Computed values

AgSCl₅ in Imma
functional: r2SCAN+rVV10
effective mass of electrons in the layer plane: 0.33 mₑ
electron DOS effective mass: 2.4 mₑ
CB effective density of states at 300 K: 9.2e+19 cm^-3
energy difference between the first and second conduction bands: 0.15 eV
effective mass of a hole (m*_h): 2.4 mₑ
m_h* (∥ layers): 2.2 mₑ

SnTeSe4 in C2/m
functional: r2SCAN+rVV10
effective mass of electrons in the layer plane: 0.35 mₑ
electron DOS effective mass: 0.63 mₑ
CB effective density of states at 300 K: 1.3e+19 cm^-3
energy difference between the first and second conduction bands: 1.32 eV
effective mass of a hole (m*_h): 0.53 mₑ
m_h* (∥ layers): 0.46 mₑ